At the PBEsol level, Ca7PdPt24O48 (Cmmm) shows a magnetic moment per formula unit of 0.00 μB.
At the r2SCAN+D3(BJ) level, 1T-vanadium diselenide shows a magnetic moment per formula unit of 1.06 μB.
According to HSE06, Zr4CoAg (P4/mmm) (remark: other calculations of this phase find no net moment) has a magnetic moment per formula unit of 1.25 μB.
According to HSE06, K2Ge2O5 (potassium digermanate) (No. 9) has a magnetic moment per formula unit of 0.00 μB.
At the r²SCAN level, Ti2Ni2In (No. 136) shows a magnetic moment per formula unit of 0.00 μB.
At the r²SCAN level, Cr5ReB4 (No. 38) shows a magnetic moment per formula unit of 0.00 μB.
According to PBE0, Lu3YO6 (No. 148) has a magnetic moment per formula unit of 0.00 μB.
At the r2SCAN+rVV10 level, RbLuSeBr2 (No. 62) shows a magnetic moment per formula unit of 0.00 μB.
According to r²SCAN, BaI4 (No. 8) has a magnetic moment per formula unit of 0.00 μB.
At the HSE06 level, MnSe (manganese selenide) (No. 119) shows a magnetic moment per formula unit of 0.00 μB.
According to r2SCAN+rVV10, Pr2AlSb4 (No. 115) (remark: 4f moments left out) has a magnetic moment per formula unit of 0.00 μB.
At the r²SCAN level, Fe4H (I-42m) shows a magnetic moment per formula unit of 10.16 μB.
According to r²SCAN, Y2PtGa3 (No. 8) has a magnetic moment per formula unit of 0.00 μB.
According to r²SCAN, YCo2 (No. 191) has a magnetic moment per formula unit of 0.00 μB.
At the r²SCAN level, BaAg4O3 (No. 166) (remark: the magnetic order is undecided) shows a magnetic moment per formula unit of 0.2 μB.
At the N12 level, Mn2Pd3Cu (P4/mmm) (remark: not the ground state) shows a magnetic moment per formula unit of 8.70 μB.